Calculated properties

Q: What does r2SCAN + spin-orbit coupling give for Fe6NiPt5 (Immm, #71)?
A: The magnetic anisotropy constant is 8.70 MJ/m³, the magnetic anisotropy energy is 1.3 meV per magnetic atom, the magnetic anisotropy field is 14 T, the magnetic hardness parameter is 2.14, the bound on the energy product is 475 kJ/m³ and the spin magnetisation is 1.54 T.

Q: What does DFT (r2SCAN) give for ZnGe2VO6 (P21/c)?
A: The mean spins with what they induce (V) is 2.91 μB.

Task: estimate the hybrid DFT (HSE06) result for Ba4Bi3NiO12 (Im-3m, #229).
Answer: sizes of the largest moments within atomic spheres (Ni) 1.70 μB

Task: estimate the hybrid DFT (HSE06) result for Y2AuPt3 (P4mm, #99).
Answer: energy of formation -1.0 eV per atom

Q: What does r2SCAN+U shifted to the HSE06 gap give for CsK2UF6 (R3)?
A: The refractive index at 589 nm (across c) is 1.52 and the refractive index at 589 nm (along c) is 1.50.

Q: What does rVV10 give for C6H8B2O4 (P-1, #2) ((010) in-plane biaxial strain of +2.4%)?
A: The theoretical band gap is 3.2 eV.

Q: What does DFT (r2SCAN) give for Ti2WB6 (P6/mmm, #191)?
A: The states at Fermi level with spin-orbit coupling is 0.27 per eV per atom and the cohesive energy with spin-orbit coupling is 6.81 eV/atom.

Task: estimate the DFT (r2SCAN) result for Ba8AgGe2 (C2/m, #12).
Answer: plasma frequency 1.26 eV, rms Fermi velocity 2.40 ×10⁵ m/s, resistivity times mean free path 79.9 ×10⁻¹⁶ Ω m², lowest plasma frequency 1.03 eV, highest plasma frequency 1.52 eV and resistivity times mean free path along best axis 60.4 ×10⁻¹⁶ Ω m²

Q: What does DFT (r2SCAN) give for Er5S7 (C2/m, #12)?
A: The states at the Fermi level per eV per atom of its element (Er 5d) is 0.22 and the states at the Fermi level per eV per atom of its element (S 3p) is 0.020.

Q: What does PET-OMAD-S (machine-learned potential) give for AlGaN2 (P3m1, #156)?
A: The shear modulus (Hill average) is 106.5 GPa, the Young's modulus (Hill average) is 268.7 GPa, the elastic constant C11 is 346.5 GPa, the elastic constant C12 is 130.0 GPa, the elastic constant C13 is 94.49 GPa and the elastic constant C33 is 360.7 GPa.

Q: What does hybrid DFT (HSE06) give for half-Heusler ZrRuTe?
A: The theoretical band gap is 1.8 eV.

Task: estimate the r2SCAN+rVV10 result for Au2Bi3 (P6_3/mmc, #194) (remark: metallic, and in good metals electrons carry most of the heat).
Answer: bulk over shear modulus 8.77, longitudinal sound speed 2.72 km/s, transverse sound speed 0.85 km/s, mean sound speed 0.97 km/s, Debye temperature 97 K and minimum lattice thermal conductivity 0.27 W/(m K)